{"compound": "Co2Mn3F10", "space_group": "C2", "method": "r²SCAN+U", "conventional cell volume [Å³]": 371.7, "number of formula units Z": 2}
{"compound": "LiAuS", "space_group": "Cmme", "method": "r2SCAN meta-GGA", "conventional cell volume (Z = 4) [Å³]": 230.0, "volume per atom [Å³]": 19.17}
{"compound": "GaB2N2P", "space_group": "P3m1", "method": "DFT-LDA", "conventional cell volume (Z = 2) [Å³]": 125.0}
{"compound": "rock-salt zirconium monosulfide", "space_group": "Fm-3m", "method": "r2SCAN meta-GGA", "conventional cell volume (Z = 4) [Å³]": 142.6}